Tl3GdS3 (space group P21/m) by r²SCAN+rVV10 => calculated minimum direct energy gap 1.60 eV, calculated E_gap with SO coupling 1.17 eV
Zn28PdO30 (space group P31m) by DFT-r2SCAN => net magnetic moment μ 0.00 Bohr magnetons per atom
F-43m HfPdSn(100)/Pm-3m SrTiO3(100) by r²SCAN+rVV10 => work per unit area to separate the interface into two free surfaces 1.50 J m-2, shortest distance across the interface 2.04 Å, interface dipole 0.409 eV
LaRhP (space group P-6m2) by r²SCAN-L => formation energy -1.29 eV per atom
BaFeRuO6 (space group P312) by r²SCAN+U => Ru-site V_zz -23.7 ×10²¹ V/m², ruthenium electric field gradient (EFG) asymmetry parameter 0.00, Ru quadrupolar coupling constant C_Q (absolute value) 264 MHz, highest Ru NQR frequency 79.2 MHz, O-site V_zz 7.44 ×10²¹ V/m², oxygen electric field gradient (EFG) asymmetry parameter 0.52
As–Te–Se glass (35 at.% As, 60 at.% Te and 5 at.% Se) by r²SCAN+rVV10 (remark: a learned potential made the glass) => harmonic lattice specific heat C_V at 100 K 0.184 kJ/(kg K), harmonic lattice specific heat C_V at 150 K 0.208 kJ/(kg K), harmonic lattice specific heat C_V at 200 K 0.218 kJ/(kg K), harmonic lattice specific heat C_V at 250 K 0.223 kJ/(kg K), harmonic lattice specific heat C_V at 300 K 0.226 kJ/(kg K), harmonic lattice specific heat C_V at 400 K 0.229 kJ/(kg K)
SrCaZnP2 (space group Cmc21) by DFT-r2SCAN => Froehlich coupling parameter of the electron polaron 0.744, stabilisation energy of the electron polaron 26 meV, electron polaron mass 0.41 m0, hole Fröhlich coupling constant 0.805, hole polaron stabilization energy 29 meV, polaronic hole mass 0.52 m0
fcc Ar (space group Fm-3m), at 4 GPa by r²SCAN+rVV10 => conduction-band effective mass 0.47 m0; vs experiment: Ar (solid, Fm-3m) at ambient pressure: electron mass 0.5 m_e (from Wannier series of Xe impurity, impurity exciton spectra)
Sc3Al4 (space group Immm) by DFT-r2SCAN => plasma frequency 3.68 eV, square root of the mean-square Fermi velocity 4.43 ×10⁵ m/s, bulk resistivity × electron mean free path 17.6 ×10⁻¹⁶ Ω m², minimum unscreened plasma frequency 2.58 eV, highest plasma frequency ω_p in any direction 5.00 eV, ρλ product along the best axis 10.2 ×10⁻¹⁶ Ω m²
K2LiAlH6 (space group R-3m) by DFT-r2SCAN => upper limit of the phonon spectrum 1545 cm⁻¹, average phonon frequency ⟨ω⟩ 660 cm⁻¹, Debye temperature from the mean lattice vibrational frequency 1266 K, widest phononic band gap 159 cm⁻¹, ZPVE 122.7 meV atom⁻¹, c_v at 298 K 1.11 kJ/(kg K)
AlTe (space group R3m) by r²SCAN+D3(BJ) => lowest optical-branch frequency at the BZ center (negative for an imaginary mode) 51.03 cm⁻¹, directionally averaged lattice thermal conductivity κ_L at 300 K 17.21 W/mK, κ_L perpendicular to c at 300 K 25.05 W/mK, mean κ_lat of the monoisotopic crystal at T = 300 K 19.54 W/mK
Se4O4 (space group I4) by r²SCAN+rVV10 => calculated minimum direct energy gap 1.77 eV
MgPdO3 (space group R-3) by DFT-r2SCAN => conduction-band effective mass 1.90 m0
kesterite-type Cu2ZnSnS4, substitutional Al on the Zn site by DD-RSH-CAM (remark: further charges may be stable) => (+/0) donor level above the valence band 1.72 eV, (+/0) donor level below the conduction band 0.02 eV
BaAg2SiTe2Se2 (space group C2) by r²SCAN+rVV10 => single-crystal elastic constant C11 62.6 GPa, single-crystal elastic constant C12 28.2 GPa, single-crystal elastic constant C13 30.9 GPa, single-crystal elastic constant C22 41.7 GPa, single-crystal elastic constant C23 33.9 GPa, single-crystal elastic constant C33 64.0 GPa
orthorhombic LaScO3 by vdW-DF-cx => formation energy -3.70 eV per atom
La2Ag3Zn (space group Pmm2) by DFT-r2SCAN => imaginary part of the interband dielectric function at 0.5 eV 86, imaginary part of the interband dielectric function at 0.75 eV 55, imaginary part of the interband dielectric function at 1 eV 46, imaginary part of the interband dielectric function at 1.25 eV 32, imaginary part of the interband dielectric function at 1.5 eV 25, imaginary part of the interband dielectric function at 2 eV 8.8
K2PdS2 (space group Immm), electrons as charge carriers by HSE06+SOC => Seebeck coefficient at 300 K and a carrier concentration of 1e+18 cm⁻³ -630 μV K⁻¹, Seebeck coefficient at 300 K and a carrier concentration of 1e+19 cm⁻³ -432 μV K⁻¹, Seebeck coefficient at 300 K and a carrier concentration of 1e+20 cm⁻³ -235 μV K⁻¹, Seebeck coefficient at 300 K and a carrier concentration of 1e+21 cm⁻³ -61 μV K⁻¹
FrMgGaF6 (space group Imma) by r²SCAN shifted to the HSE06 gap => long-wavelength index of refraction 1.48, electronic contribution to the dielectric constant 2.18, RI at 589 nm 1.49, birefringence in the long-wavelength limit 0.002, double refraction for 589 nm light 0.002, Abbe number V_d 98
wakefieldite (YVO4) by PBE0 (remark: the highest of several in any direction) => LO phonon frequency at Γ 993 cm⁻¹
Se5S3 (space group P1), at 2 GPa by rVV10 => mean atomic volume 25.3 A^3/atom
Hf3V3N (space group Fd-3m), no spin by r²SCAN+rVV10 => formation energy -0.62 eV per atom
AgCu5(110) surface (space group Amm2), 6.7 Å thick by DFT-r2SCAN => work function φ 4.30 eV
Rb2KOCl(100) surface (space group Cmcm), 4.1 Å thick by DFT-r2SCAN => surface ionization energy 1.84 eV